Computed values

ordered Ta$_{0.5}$Nb$_{0.5}$Al$_{3}$ (space group P4/mmm) was studied in r²SCAN, from the Fermi surface, where its mean plasma energy ħω_p equals 1.71 eV.
Within DFT-r2SCAN, La$_{2}$MgPdO$_{6}$ (space group R$\bar{3}$) is found to have a root-mean-square displacement of lanthanum along the c axis at 298 K of 0.084 Å, a root-mean-square displacement of lanthanum perpendicular to the c axis at 298 K of 0.078 Å, a root-mean-square displacement of magnesium along the c axis at 298 K of 0.072 Å, a root-mean-square displacement of magnesium perpendicular to the c axis at 298 K of 0.071 Å, a root-mean-square displacement of palladium along the c axis at 298 K of 0.059 Å and a root-mean-square displacement of palladium perpendicular to the c axis at 298 K of 0.055 Å.
In$_{3}$Al$_{2}$Sb$_{4}$As (space group Imm2) was studied in PET-OMat-S (machine-learned potential), where its min. optical phonon freq. at Γ (imag. as negative) equals 35.36 1/cm.
The sulfur vacancy (V$_{S}$) in CuScSb$_{2}$S$_{5}$ (space group Cmc2$_{1}$) (position 4a, x/a = 0, y/b = 0.15, z/c = 0.43) was studied in r²SCAN+rVV10 with HSE06 band edges (remark: further charges may be stable), where its zero-phonon energy for hole capture at a centre of charge +1 equals 0.90 eV, its relaxation energy for hole capture in charge state +1 equals 0.62 eV, its average vibrational quantum for hole capture by a center of charge +1 equals 18 meV, its lower-bound Huang-Rhys factor for capture of a hole by the defect with charge +1 equals 34.2 and its classical hole capture barrier (q = +1) equals 0.03 eV.
Within AMSET without the carriers' screening of phonons (r²SCAN's bands fitted to HSE06's, with spin-orbit coupling), Mg$_{3}$BiSb$_{5}$ (space group I2$_{1}$2$_{1}$2$_{1}$) is found to have a μ$_{e}$ (AMSET, 900 K) of 55 cm²/(V s), an AMSET power factor at 900 K and optimal electron doping of 49.7 μW/(cm K²), an AMSET thermopower at n = 10¹⁹ cm⁻³ and T = 900 K of -448 μV K⁻¹, a ZT at optimal n-type doping (T = 900 K, assumed κ$_{L}$) of 2.12, an electron drift mobility along the second-best axis at T = 900 K from AMSET of 63 cm²/(V s) and a Fröhlich scattering rate for electrons in the pristine material at 900 K of 71.8 per ps.
In the lab, RbBr (Fm-3m) shows a bulk modulus of 13 GPa (rocksalt, 293 K). B1 RbBr was studied in DFT-PBE, where its compression modulus equals 12 GPa.
Within DFT-r2SCAN, ScMnNi4 (space group F-43m) is found to have a logarithmic volume derivative of the magnetic moment of 0.50 and a hydrostatic bulk modulus of 163 GPa.
Cu$_{2}$Au$_{4}$Ge (space group Cmmm) was studied in DFT-r2SCAN, where its N(E$_{F}$) equals 0.33 per eV per atom.
SrBi$_{2}$O$_{4}$ (space group C2/m) was studied in r²SCAN+SOC, where its energy separation of the spin-split valence bands equals 0.00 meV, its k-linear spin-splitting coefficient of the valence band equals 0.00 eV Å, its conduction band spin-splitting energy equals 0.00 meV and its conduction-band spin-splitting coefficient α equals 0.00 eV Å.
Within SevenNet-0+D3(BJ) (machine-learned potential), Cd$_{2}$Zn$_{4}$SOTe$_{4}$ (space group C2) is found to have a min. optical phonon freq. at Γ (imag. as negative) of 27.53 1/cm.
The (0 1 0) surface of ZnBe$_{2}$S$_{3}$ (space group Fdd2) (top layer ZnBeS$_{2}$, then S, from the bulk band edges) was studied in DFT-r2SCAN, where its surface EA equals 2.89 eV.
Ag$_{2}$TiWO$_{6}$ (space group C2/c) (treated as non-magnetic) was studied in DFT-r2SCAN, where its heat of formation equals -1.98 eV/atom.